## CCo2RuSc (P4/mmm), (001)-plane biaxial strain: -2%
hybrid DFT (HSE06) results
remark: doubtful; without LO-TO splitting
ω_max(Γ): 660 1/cm